crystal	symmetry	method	result
Ti2TaMoRh2	P4mm, #99	vdW-DF3-opt1	density of states N(E) averaged over approximately EF ± 0.2 eV 0.978 states/eV per atom
PbCrVO5	C2/c, #15	r2SCAN+U shifted to the HSE06 gap	zero-frequency electronic refractive index 2.25; electronic dielectric constant 5.06; 589 nm refractive index 2.35; Δn(λ → ∞) 0.078; birefringence Δn at 589 nm 0.092; reciprocal dispersive power 16